First-principles data

- CdHgTeSe (space group #160), B<sub>i</sub> center: r²SCAN+rVV10 binding energy E<sub>b</sub> of one inserted B atom -2.35 eV, relaxation volume Ω<sub>rel</sub> of an interstitial boron atom 5.3 Å³, total magnetic moment of the cell with one extra B atom relative to the pristine cell 0.00 μB
- BeHg<sub>2</sub>Te<sub>3</sub> (space group #36), B<sub>i</sub> center: r²SCAN+rVV10 (remark: with the framework broken) binding energy E<sub>b</sub> of one inserted B atom -3.57 eV
- GaZnBa<sub>2</sub> (space group #11), B<sub>i</sub> center: DFT-r2SCAN binding energy E<sub>b</sub> of one inserted B atom -1.13 eV, relaxation volume Ω<sub>rel</sub> of an interstitial boron atom 4.4 Å³, total magnetic moment of the cell with one extra B atom relative to the pristine cell -0.75 μB